Simulation summary

Within DFT-LDA, Ga2BP3 [P3m1] is found to have a unit cell volume (Z = 1) of 100.5 Å³. Al2SeSH2 [P1] was studied in MACE-MPA-0+D3(BJ) (machine-learned potential), where its unit cell volume equals 242.7 Å³, its number of formula units Z equals 2 and its volume per atom equals 20.23 Å³. GdCuO2 [P6_3/mmc] was studied in SevenNet-l3i5 (machine-learned potential), where its unit cell volume equals 130.9 Å³ and its number of atoms in the cell equals 8. MnSnBr6 [R-3] was studied in r2SCAN meta-GGA, where its unit cell volume (hexagonal axes) equals 694.1 Å³ and its number of formula units Z equals 3. Y4SnSiS2 [I-4m2] was studied in vdW-DF, where its unit cell volume (16 atoms) equals 408.8 Å³. Within GFN1-xTB (tight binding), ordered Ge0.25Si0.75 [C2/m] is found to have a unit cell volume (16 atoms) of 360.5 Å³. Ta4BC [I422] was studied in DFT (PBEsol), where its unit cell volume equals 156.2 Å³, its number of atoms in the cell equals 12 and its volume per atom equals 13.02 Å³. Within DFT (PBE), TiMo [Pm-3m] is found to have a unit cell volume (2 atoms) of 31.67 Å³. SrZn5 [P6/mmm] was studied in vdW-DF2, where its unit cell volume (Z = 1) equals 130.4 Å³. Within DFT (PBEsol), Zr2AlIn [I4/mmm] is found to have a unit cell volume of 160.3 Å³, a number of formula units Z of 2 and a volume per atom of 20.03 Å³. MgCd3Se4 [P21/m] was studied in r2SCAN meta-GGA, where its unit cell volume equals 358.9 Å³, its number of atoms in the cell equals 16 and its volume per atom equals 22.43 Å³. Within r2SCAN+U, Mn23GeF48 [P1] is found to have a unit cell volume of 935.3 Å³, a number of formula units Z of 1 and a volume per atom of 12.99 Å³. Within r2SCAN meta-GGA, NaLi2AcP2 [P-3m1] is found to have a unit cell volume (6 atoms) of 121.9 Å³. WV2ReS8 [P-6m2] was studied in optB88-vdW, where its unit cell volume equals 215.8 Å³, its number of atoms in the cell equals 12 and its volume per atom equals 17.99 Å³. Within PET-OMAD-S (machine-learned potential), Zr2V4Mo2Si3Ge [C2] is found to have a unit cell volume of 358.1 Å³ and a number of formula units Z of 2. Within r2SCAN meta-GGA, Hf5N5SO [Cm] is found to have a unit cell volume (24 atoms) of 309.8 Å³. Nb3Co2Cu [P-3m1] was studied in HSE06 hybrid DFT, where its unit cell volume equals 84.30 Å³ and its number of atoms in the cell equals 6. Within PET-OMat-S+D3(BJ) (machine-learned potential), Rb3TlCl4 [I4/mmm] is found to have a unit cell volume (Z = 2) of 559.3 Å³ and a volume per atom of 34.96 Å³. Within DFT (PBEsol), Li2Ag2TiS4 [C222] is found to have a unit cell volume of 410.3 Å³ and a number of atoms in the cell of 18. Within r2SCAN meta-GGA, Hf3Pb [Cmcm] is found to have a unit cell volume of 351.4 Å³ and a number of atoms in the cell of 16. Within HISS, NbWRu6Si4 [I4/mmm] is found to have a unit cell volume of 309.9 Å³, a number of formula units Z of 2 and a volume per atom of 12.91 Å³. Within DFT (PBEsol), TiAu2 [I4/mmm] is found to have a unit cell volume of 98.53 Å³ and a number of formula units Z of 2. AuS [C2/m] was studied in rev-vdW-DF2, where its unit cell volume equals 173.5 Å³, its number of atoms in the cell equals 8 and its volume per atom equals 21.69 Å³. Within r2SCAN meta-GGA, Ga4GeSb2Te [I-4] is found to have a unit cell volume of 442.4 Å³ and a number of atoms in the cell of 16.